DFT results

r2SCAN+rVV10 with HSE06 band edges run on W2MoSe6 in P-6m2, Mo vacancy finished: zero-phonon line for hole capture in charge state -2 = 0.88 eV, structural relaxation energy after a defect of charge -2 captures a hole = 0.09 eV, average phonon energy ⟨ħω⟩ for hole trapping at a defect of charge -2 = 22 meV, Huang–Rhys factor (lower bound) for hole capture in the -2 charge state = 4.0, crossing-point barrier for nonradiative multiphonon hole capture by the center in charge state -2 = 1.84 eV, luminescence peak if a centre of charge -2 captures a hole radiatively = 0.79 eV
r2SCAN with HSE06 band edges run on K2Zn(H2P2O7)2·2H2O in P-1, K vacancy (remark: further charges may be stable) finished: ZPL (e⁻ capture at q = 0) = 5.07 eV, relaxation energy E_rel (electron capture, initial charge 0) = 1.76 eV, average phonon energy for electron capture in charge state 0 = 104 meV, lower-bound Huang-Rhys factor for capture of an electron by the defect with charge 0 = 16.9, classical activation energy for non-radiative electron capture by a centre of charge 0 = 1.55 eV, free-to-bound emission peak (radiative electron capture, initial q = 0) = 3.30 eV
r2SCAN+rVV10 with HSE06 band edges run on cadmium zinc selenide (CdZn₃Se₄) in Amm2, F dopant on a Se site (F(Se)), Wyckoff position 2b at (0.5, 0, 0.86) finished: zero-phonon line for hole capture in charge state -1 = 1.44 eV, structural relaxation energy after a defect of charge -1 captures a hole = 0.47 eV, average phonon energy ⟨ħω⟩ for hole trapping at a defect of charge -1 = 20 meV, Huang–Rhys factor (lower bound) for hole capture in the -1 charge state = 23.7, crossing-point barrier for nonradiative multiphonon hole capture by the center in charge state -1 = 0.50 eV, luminescence peak if a centre of charge -1 captures a hole radiatively = 0.97 eV
r2SCAN+rVV10 with HSE06 band edges run on Mg2Cd3TeS4 in I-4m2, Fe on Mg's site finished: ZPL (e⁻ capture at q = +1) = 1.48 eV, relaxation energy E_rel (electron capture, initial charge +1) = 0.33 eV, average phonon energy for electron capture in charge state +1 = 34 meV, lower-bound Huang-Rhys factor for capture of an electron by the defect with charge +1 = 9.6, classical activation energy for non-radiative electron capture by a centre of charge +1 = 1.02 eV, free-to-bound emission peak (radiative electron capture, initial q = +1) = 1.16 eV
r2SCAN with HSE06 band edges run on AgIr(SO4)2 in C2/m, Ag vacancy (remark: further charges may be stable) finished: ZPL (e⁻ capture at q = 0) = 2.72 eV, relaxation energy E_rel (electron capture, initial charge 0) = 0.57 eV, average phonon energy for electron capture in charge state 0 = 107 meV, lower-bound Huang-Rhys factor for capture of an electron by the defect with charge 0 = 5.4, classical activation energy for non-radiative electron capture by a centre of charge 0 = 2.01 eV, free-to-bound emission peak (radiative electron capture, initial q = 0) = 2.15 eV
r2SCAN with HSE06 band edges run on lithium copper oxide (LiCuO) in I4/mmm, Cl dopant on an O site (Cl(O)) finished: zero-phonon line for hole capture in charge state 0 = 1.19 eV, structural relaxation energy after a defect of charge 0 captures a hole = 0.19 eV, average phonon energy ⟨ħω⟩ for hole trapping at a defect of charge 0 = 58 meV, Huang–Rhys factor (lower bound) for hole capture in the 0 charge state = 3.3, crossing-point barrier for nonradiative multiphonon hole capture by the center in charge state 0 = 1.26 eV, luminescence peak if a centre of charge 0 captures a hole radiatively = 0.99 eV
r2SCAN with HSE06 band edges run on Y4Al2O9 in P21/c, interstitial O (remark: further charges may be stable) finished: ZPL (e⁻ capture at q = 0) = 3.71 eV, relaxation energy E_rel (electron capture, initial charge 0) = 4.14 eV
r2SCAN with HSE06 band edges run on B1 barium monoxide, N dopant on an O site (N(O)) finished: zero-phonon line for hole capture in charge state -1 = 2.20 eV, structural relaxation energy after a defect of charge -1 captures a hole = 0.75 eV, average phonon energy ⟨ħω⟩ for hole trapping at a defect of charge -1 = 33 meV, Huang–Rhys factor (lower bound) for hole capture in the -1 charge state = 22.8, crossing-point barrier for nonradiative multiphonon hole capture by the center in charge state -1 = 0.70 eV, luminescence peak if a centre of charge -1 captures a hole radiatively = 1.45 eV
r2SCAN with HSE06 band edges run on Ga₂GeSe in I4̄2d, Fe dopant on a Ga site (Fe(Ga)) (remark: further charges may be stable) finished: zero-phonon line for hole capture in charge state -1 = 0.72 eV, structural relaxation energy after a defect of charge -1 captures a hole = 0.09 eV, luminescence peak if a centre of charge -1 captures a hole radiatively = 0.64 eV, emission FWHM at room temperature for hole capture in charge state -1 = 0.16 eV
r2SCAN+rVV10 with HSE06 band edges run on barium yttrium aluminum selenide (Ba₂YAlSe₅) in P1̄, Zr dopant on an Y site (Zr(Y)) (remark: further charges may be stable) finished: zero-phonon line for hole capture in charge state 0 = 1.91 eV, structural relaxation energy after a defect of charge 0 captures a hole = 0.43 eV, average phonon energy ⟨ħω⟩ for hole trapping at a defect of charge 0 = 21 meV, Huang–Rhys factor (lower bound) for hole capture in the 0 charge state = 20.0, crossing-point barrier for nonradiative multiphonon hole capture by the center in charge state 0 = 1.27 eV, luminescence peak if a centre of charge 0 captures a hole radiatively = 1.48 eV
r2SCAN with HSE06 band edges run on calcium zirconium oxide (Ca₂ZrO₄) in Pbam, vacancy on the O sublattice (V(O)), at (x, y, z) = (0.23, 0.04, 0), Wyckoff 4g (remark: further charges may be stable) finished: zero-phonon line for hole capture in charge state +1 = 3.19 eV, average phonon energy ⟨ħω⟩ for hole trapping at a defect of charge +1 = 51 meV, luminescence peak if a centre of charge +1 captures a hole radiatively = 2.02 eV
r2SCAN with HSE06 band edges run on LuNbO4 in P2/c, interstitial Lu finished: zero-phonon line for hole capture in charge state +2 = 3.39 eV, structural relaxation energy after a defect of charge +2 captures a hole = 0.44 eV, average phonon energy ⟨ħω⟩ for hole trapping at a defect of charge +2 = 69 meV, Huang–Rhys factor (lower bound) for hole capture in the +2 charge state = 6.4, crossing-point barrier for nonradiative multiphonon hole capture by the center in charge state +2 = 4.96 eV, luminescence peak if a centre of charge +2 captures a hole radiatively = 2.95 eV
r2SCAN with HSE06 band edges run on zinc-blende cadmium(II) sulfide, vacancy on the Cd sublattice (V(Cd)) (remark: further charges may be stable) finished: ZPL (e⁻ capture at q = -1) = 0.94 eV, relaxation energy E_rel (electron capture, initial charge -1) = 0.54 eV, average phonon energy for electron capture in charge state -1 = 18 meV, lower-bound Huang-Rhys factor for capture of an electron by the defect with charge -1 = 30.4, classical activation energy for non-radiative electron capture by a centre of charge -1 = 0.08 eV, free-to-bound emission peak (radiative electron capture, initial q = -1) = 0.40 eV
r2SCAN+rVV10 with HSE06 band edges run on vanadia (V₂O₅) in Pnma, Ti dopant on a vanadium site (Ti(V)), 4c site (0.07, 0.25, 0.11) finished: ZPL (e⁻ capture at q = 0) = 2.23 eV
r2SCAN with HSE06 band edges run on SnBaSi₃O₉ in P6̄c2, Sb dopant on a Sn site (Sb(Sn)) finished: zero-phonon line for hole capture in charge state -1 = 4.21 eV, structural relaxation energy after a defect of charge -1 captures a hole = 1.46 eV, average phonon energy ⟨ħω⟩ for hole trapping at a defect of charge -1 = 73 meV, Huang–Rhys factor (lower bound) for hole capture in the -1 charge state = 20.0, crossing-point barrier for nonradiative multiphonon hole capture by the center in charge state -1 = 1.29 eV, luminescence peak if a centre of charge -1 captures a hole radiatively = 2.75 eV
r2SCAN+rVV10 with HSE06 band edges run on Zn₂TeSe in P4̄m2, Se-on-Zn antisite (Se(Zn)) (remark: further charges may be stable) finished: zero-phonon line for hole capture in charge state -2 = 1.30 eV, structural relaxation energy after a defect of charge -2 captures a hole = 0.33 eV, average phonon energy ⟨ħω⟩ for hole trapping at a defect of charge -2 = 12 meV, Huang–Rhys factor (lower bound) for hole capture in the -2 charge state = 26.5, crossing-point barrier for nonradiative multiphonon hole capture by the center in charge state -2 = 0.73 eV, luminescence peak if a centre of charge -2 captures a hole radiatively = 0.97 eV
r2SCAN with HSE06 band edges run on TmAgSe2 in P212121, No. 19, substitutional iron impurity at the thulium site (remark: further charges may be stable) finished: ZPL (e⁻ capture at q = 0) = 1.49 eV, relaxation energy E_rel (electron capture, initial charge 0) = 0.27 eV, average phonon energy for electron capture in charge state 0 = 17 meV, lower-bound Huang-Rhys factor for capture of an electron by the defect with charge 0 = 15.3, classical activation energy for non-radiative electron capture by a centre of charge 0 = 1.40 eV, free-to-bound emission peak (radiative electron capture, initial q = 0) = 1.22 eV
hybrid DFT (HSE06) run on HfZrO4 in Cmmm, Cr on Zr's site finished: ZPL (e⁻ capture at q = 0) = 4.11 eV, relaxation energy E_rel (electron capture, initial charge 0) = 1.08 eV, average phonon energy for electron capture in charge state 0 = 79 meV, lower-bound Huang-Rhys factor for capture of an electron by the defect with charge 0 = 13.7, classical activation energy for non-radiative electron capture by a centre of charge 0 = 2.11 eV, free-to-bound emission peak (radiative electron capture, initial q = 0) = 3.02 eV
r2SCAN with HSE06 band edges run on half-Heusler RuTaSb, vacancy on the Ta sublattice (V(Ta)) finished: zero-phonon line for hole capture in charge state 0 = 0.74 eV, structural relaxation energy after a defect of charge 0 captures a hole = 0.20 eV, average phonon energy ⟨ħω⟩ for hole trapping at a defect of charge 0 = 21 meV, Huang–Rhys factor (lower bound) for hole capture in the 0 charge state = 9.6, crossing-point barrier for nonradiative multiphonon hole capture by the center in charge state 0 = 0.36 eV, luminescence peak if a centre of charge 0 captures a hole radiatively = 0.54 eV
r2SCAN with HSE06 band edges run on ZnCu₂SiTe₂S₂ in C2, P dopant on a Si site (P(Si)) finished: zero-phonon line for hole capture in charge state 0 = 0.89 eV, structural relaxation energy after a defect of charge 0 captures a hole = 0.30 eV, average phonon energy ⟨ħω⟩ for hole trapping at a defect of charge 0 = 18 meV, Huang–Rhys factor (lower bound) for hole capture in the 0 charge state = 16.3, crossing-point barrier for nonradiative multiphonon hole capture by the center in charge state 0 = 0.30 eV, luminescence peak if a centre of charge 0 captures a hole radiatively = 0.59 eV
r2SCAN with HSE06 band edges run on Ba2SrO3 in Immm, K on Ba's site (remark: further charges may be stable) finished: ZPL (e⁻ capture at q = 0) = 3.13 eV, relaxation energy E_rel (electron capture, initial charge 0) = 0.79 eV, average phonon energy for electron capture in charge state 0 = 33 meV, lower-bound Huang-Rhys factor for capture of an electron by the defect with charge 0 = 24.2, classical activation energy for non-radiative electron capture by a centre of charge 0 = 1.73 eV, free-to-bound emission peak (radiative electron capture, initial q = 0) = 2.34 eV
r2SCAN with HSE06 band edges run on Cu₂SrGeS₄ in P3₂21, Cr dopant on a Cu site (Cr(Cu)) finished: ZPL (e⁻ capture at q = +1) = 1.35 eV, relaxation energy E_rel (electron capture, initial charge +1) = 0.25 eV, average phonon energy for electron capture in charge state +1 = 28 meV, lower-bound Huang-Rhys factor for capture of an electron by the defect with charge +1 = 8.8, classical activation energy for non-radiative electron capture by a centre of charge +1 = 1.24 eV, free-to-bound emission peak (radiative electron capture, initial q = +1) = 1.11 eV
r2SCAN with HSE06 band edges run on BaSrMgSi2O7 in P21, Al on Si's site, site 2a at 0.46 0.2 0.88 finished: ZPL (e⁻ capture at q = 0) = 4.30 eV, relaxation energy E_rel (electron capture, initial charge 0) = 1.34 eV, average phonon energy for electron capture in charge state 0 = 59 meV, lower-bound Huang-Rhys factor for capture of an electron by the defect with charge 0 = 22.6, classical activation energy for non-radiative electron capture by a centre of charge 0 = 1.64 eV, free-to-bound emission peak (radiative electron capture, initial q = 0) = 2.96 eV
r2SCAN+rVV10 with HSE06 band edges run on strontium tin sulfide (Sr₂SnS₄) in Ama2, Sn-on-Sr antisite (Sn(Sr)), Wyckoff position 4b at (0.25, 0.19, 0.46) (remark: further charges may be stable) finished: ZPL (e⁻ capture at q = +1) = 2.71 eV, relaxation energy E_rel (electron capture, initial charge +1) = 0.69 eV, average phonon energy for electron capture in charge state +1 = 26 meV, lower-bound Huang-Rhys factor for capture of an electron by the defect with charge +1 = 26.3, classical activation energy for non-radiative electron capture by a centre of charge +1 = 1.46 eV, free-to-bound emission peak (radiative electron capture, initial q = +1) = 2.01 eV